| Formula | Space group | Case | Method | Remark | Result |
|---|---|---|---|---|---|
| Ba2 F7 Y1 | C2/c, #15 | - | r²SCAN | has imaginary modes; without LO-TO splitting | highest phonon wavenumber at q = 0 (without LO–TO splitting) 415 cm^-1 |
| Cu2 Ga1 La1 | R-3m, #166 | - | r²SCAN | - | NN Cu–Ga separation 2.49 Å; NN La–Cu separation 2.98 Å |
| Ge5 Si3 W4 | Imm2, #44 | - | HSE | - | electronic density of states near the Fermi level (within about 0.4 eV) 0.108 states/eV per atom; energy of mixing ΔE_mix (reference states: WSi2 and WGe2, both in space group I4/mmm) 22.18 meV/atom |
| Ag2 Be1 S4 Sn1 | I-42m, #121 | - | HSE06 with independent particles, at long wavelengths | - | static-limit birefringence Δn(0) at the HSE06 independent-particle level 0.051; long-wavelength refractive index (HSE06-IPA) 2.41 |
| amorphous S-As-Si (14 at.% As and 7 at.% Si, balance S) | - | - | a learned potential | - | density 2.222 g/cm3; total atomic number density 35.422 atoms/nm³; mean coordination number 2.281 |
| Cl6 Cs2 Cu1 Hg1 | I4/mmm, #139 | - | r2SCAN+rVV10 | - | magnetization M 0.00 μ_B/atom |
| C15H16O3S | Pc, #7 | - | r2SCAN+rVV10 | - | Bader partial charge averaged over C sites 0.08 e; Bader partial charge averaged over H sites 0.07 e; Bader partial charge averaged over O sites -1.22 e; Bader partial charge averaged over S sites 1.30 e |
| Au1 La1 N1 | P4/nmm, #129 | - | HISS | - | computed energy band gap 0.00 eV |
| Ge1 Se3 Tl2 | P-1, #2 | - | r2SCAN+rVV10 | - | G-modulus 8 GPa; modulus of elasticity 22 GPa |
| lanthanum yttrium oxide | Ibca, #73 | - | r²SCAN | - | valence-band separation Ev1 − Ev2 0.00 eV |
| zinc sulfide | P3m1, #156 | - | r²SCAN | signs depend on the cell's orientation | SHG coefficient d33 11.4 pm/V; SHG coefficient d31 -5.11 pm/V; SHG coefficient d22 0.01 pm/V |
| GaAlBP3 | Cm | on the lattice of GaAlBAs3 | GW (G0W0@r2SCAN) | - | computed energy band gap 1.86 eV |
| Bi2 Pd1 Sr3 | Pnma, #62 | - | r2SCAN+rVV10 | - | computed spin-orbit-corrected direct band-gap energy 0.06 eV |
| Br1 I2 Li6 N1 | I4/m, #87 | - | r2SCAN shifted to the HSE06 gap | - | long-wavelength limit of the optical refractive index n∞ 1.98; high-frequency relative permittivity 3.92; 589 nm refractive index 2.05; optical anisotropy Δn in the long-wavelength limit 0.006; birefringence (λ = 589 nm) 0.005; Abbe's number 18 |
| P1 S2 Se2 Y1 | P-1, #2 | hole carriers | r2SCAN with spin–orbit coupling | - | Seebeck coefficient α for a doping density of 1e+18/cm³ at 600 K 718 μV/K; Seebeck coefficient α for a doping density of 1e+19/cm³ at 600 K 520 μV/K; Seebeck coefficient α for a doping density of 1e+20/cm³ at 600 K 323 μV/K; Seebeck coefficient α for a doping density of 1e+21/cm³ at 600 K 135 μV/K |
| Ga3 La2 Si1 | P-6m2, #187 | - | r²SCAN | - | atomic volume 23.2 Å3/atom |
| AlPt2Si2 | C2/m | - | MACE-MPA-0 (machine-learned potential) | - | atomic volume 16.2 Å3/atom |
| Cu2ZnCl4 | P-42m | - | r²SCAN | - | lowest ω_opt(Γ) (< 0 if imaginary) 45.47 cm^-1 |
| Pb2 S1 Se1 Sn2 Te2 | Pm, #6 | - | PET-MAD-S 1.6 (machine-learned potential) | - | lowest ω_opt(Γ) (< 0 if imaginary) 34.51 cm^-1 |
| In2Si2O7 | C2/m | Er on In's site, in the growth that favours it most | r2SCAN with HSE06 band edges | - | formation energy at the VBM for charge state 0 0.09 eV |
| Zn2SiO4 | I-42d | Li on Zn's site | r2SCAN with HSE06 band edges | further charges may be stable | (0/-) CTL above the VBM 1.40 eV; (0/-) CTL below the CBM 3.34 eV |
| ScRuGa | P-62m | - | r²SCAN | - | Drude plasma energy ħΩ_p 2.42 eV; √⟨v_F²⟩ 2.63 ×10⁵ m/s; product of electrical resistivity ρ and carrier mean free path λ 24.6 ×10⁻¹⁶ Ω m²; smallest intraband plasma frequency 1.99 eV; ħω_p (max) 3.10 eV; best-axis ρλ 14.8 ×10⁻¹⁶ Ω m² |
| Ca1 F1 N1 Sr1 | R3m, #160 | F vacancy (VF) | r2SCAN with HSE06 band edges | - | ZPL position for electron capture by a center of charge +1 1.60 eV; Franck–Condon relaxation energy on electron trapping by the +1 charge state 0.51 eV; mean energy of the phonons coupled to electron capture by a center of charge +1 43 meV; Huang–Rhys factor (lower bound) for electron capture in the +1 charge state 12.1; classical activation energy for non-radiative electron capture by a centre of charge +1 0.57 eV; free-to-bound emission peak (radiative electron capture, initial q = +1) 1.08 eV |
| Au4 Mg5 Zn2 | C2/m, #12 | - | r²SCAN | - | Au 5d projected DOS at the Fermi level (states/eV per Au atom) 0.039; Zn 3d projected DOS at the Fermi level (states/eV per Zn atom) 0.004 |
| Au1 Co4 Ga5 | P4/mmm, #123 | - | r²SCAN | - | computed band gap with SOC 0.00 eV |
| As1 Ga5 N4 | Imm2, #44 | - | PET-MAD-S 1.6 (machine-learned potential) | - | lowest ω_opt(Γ) (< 0 if imaginary) 97.51 cm^-1 |
| In2 Nb1 Ti3 | P4/mmm, #123 | under 10 GPa | LDA | - | electronic density of states near the Fermi level (within about 0.2 eV) 0.662 states/eV per atom |
| C3 Ta2 Ti2 | C2/m, #12 | (100) face, terminated by a half layer of C over Ta | r²SCAN | - | surface energy σ 3.12 J m⁻² |
| Mn1 Ta1 Te5 | Cmcm, #63 | - | r2SCAN+rVV10 | - | formation enthalpy -0.35 eV per atom |
| barium metasilicate | C2/c, #15 | at a temperature of 300 K | r²SCAN | - | grain-interior phonon thermal conductivity parallel to a at 100 nm grain size 1.7 W/m·K; lattice contribution to the thermal conductivity along b within one grain of size 100 nm 1.6 W/m·K; c-axis lattice thermal conductivity of a single 100 nm grain 2.0 W/m·K |
| Cd1 Cr1 O8 Pa2 | I-4, #82 | - | r²SCAN | - | chromium site moment 1.53 Bohr magnetons |
| Hf2Pd2GaSb | I-42d | - | r²SCAN | signs depend on the cell's orientation | piezoelectric charge constant (d14) -4.6 pC/N; piezoelectric charge constant (d36) -4.0 pC/N |